Computed values

[r2SCAN+rVV10] lutetium oxide (110) [Ia-3] on nickel monoaluminide (110) [Pm-3m] (remark: an idealized interface; this method failed its lab check): reciprocal of the relaxed-ion interface capacitance per unit area = 0.3 m²/F, relaxed-ion equivalent oxide thickness change ΔEOT = 0.1 Å
[r2SCAN+rVV10] P41212 SiO2(001) on Fm-3m ZrN(100) (remark: an idealized interface; this method failed its lab check): reciprocal of the relaxed-ion interface capacitance per unit area = 1.0 m²/F, relaxed-ion equivalent oxide thickness change ΔEOT = 0.4 Å
[r2SCAN+rVV10] lanthanum aluminate (110) [Pm-3m] on niobium(110) [Im-3m] (remark: an idealized interface; this method failed its lab check): reciprocal of the relaxed-ion interface capacitance per unit area = 0.1 m²/F, relaxed-ion equivalent oxide thickness change ΔEOT = 0.0 Å
[r2SCAN+rVV10] yttrium scandate (001) [Pnma] on FeCo(110) [Pm-3m] (remark: an idealized interface; this method failed its lab check): reciprocal of the relaxed-ion interface capacitance per unit area = -0.5 m²/F, relaxed-ion equivalent oxide thickness change ΔEOT = -0.2 Å
[r2SCAN+rVV10] zirconium silicate (110) [I41/amd] on titanium(10-10) [P63/mmc] (remark: an idealized interface; this method failed its lab check): reciprocal of the relaxed-ion interface capacitance per unit area = -1.0 m²/F, relaxed-ion equivalent oxide thickness change ΔEOT = -0.3 Å